EAM (force field) gives β1-AlCu3 a unit-cell volume (16 atoms) of 180.1 Å³. DFT-r2SCAN gives Mg6Ga3Si2Ge in C2 a volume of the unit cell (Z = 2) of 464.2 Å³. DFT-r2SCAN predicts that BaO6SrTi2 in Amm2 has a volume of the unit cell of 249.2 Å³ and a number of atoms in the cell of 20. MS1 gives VCo in Pm-3m a conventional cell volume of 24.18 Å³ and a number of formula units Z of 1. PET-OMAD-S (machine-learned potential) predicts that chalcopyrite AgGaSe2 has a conventional cell volume (Z = 4) of 388.9 Å³. PET-MAD-S 1.6+D3(BJ) (machine-learned potential) predicts that Cd2Hg3Te5 in R3m has a unit cell volume (hexagonal axes) of 1041 Å³, a number of formula units Z of 3 and a volume per atom of 34.72 Å³. DFT-r2SCAN gives NdO9Ta3 in P2_1/m a volume of the unit cell (Z = 2) of 334.6 Å³. r2SCAN+rVV10 gives CeThN3H in P3m1 a cell volume of 80.76 Å³, a number of atoms in the cell of 6 and a volume per atom of 13.46 Å³. GFN1-xTB (tight binding) gives V3CN2 in C2/m a volume of the conventional unit cell of 202.4 Å³ and a number of atoms in the cell of 24. DFT-r2SCAN gives Ga2Rh2Sr in P4/nmm a cell volume (Z = 2) of 189.9 Å³ and a volume per atom of 18.99 Å³. r2SCAN+rVV10 gives BrHg2P in Pmma a unit cell volume of 227.8 Å³ and a number of formula units Z of 2. DFT-r2SCAN gives Ag5In3 in C2/c a volume of the unit cell (Z = 4) of 618.6 Å³. DFT-r2SCAN predicts that Sc4Zr5 in I4/mmm has a volume of the conventional unit cell (Z = 2) of 428.9 Å³. PET-OMat-S (machine-learned potential) predicts that CuNbO3 in R-3c has a volume of the unit cell (hexagonal axes) of 343.2 Å³ and a number of formula units Z of 6. AM05 predicts that Mg2N2Sr in P4mm has a unit cell volume of 82.43 Å³ and a number of atoms in the cell of 5. SevenNet-l3i5 (machine-learned potential) gives PbS5Sr4 in I4/mmm a conventional cell volume of 555.4 Å³, a number of formula units Z of 2 and a volume per atom of 27.77 Å³. DFT-HSE06 gives Cs2CdP2O7 in Pnma a unit cell volume of 927.4 Å³ and a number of atoms in the cell of 48. r2SCAN+rVV10 gives Cs2Se2 in P-62m a cell volume V (12 atoms) of 517.8 Å³. DFT-r2SCAN gives AlCo2Ni in P4/mmm a unit cell volume of 45.20 Å³ and a number of atoms in the cell of 4. r2SCAN+SOC predicts that Bi2SbY3 in P-3m1 has a conventional cell volume of 185.2 Å³, a number of formula units Z of 1 and a volume per atom of 30.87 Å³. DFT-PBEsol gives BMn2 in I4/mcm a unit cell volume of 102.0 Å³ and a number of formula units Z of 4. DFT-PBEsol predicts that wurtzite CuCl in P63mc has a conventional cell volume (4 atoms) of 74.88 Å³. PET-OMat-S (machine-learned potential) predicts that Co5CuPt in I4mm has a unit cell volume (14 atoms) of 165.2 Å³. DFT-r2SCAN gives CaHfO7Ti2 in P-1 a cell volume V (Z = 4) of 503.8 Å³.